DFT results

formula & space group & functional & mean distance from Ag to its 4 nearest neighbours [Å] \\
\hline
Ag$_2$CeK$_2$S$_4$ & C2/m & DFT (r2SCAN) & 2.590 \\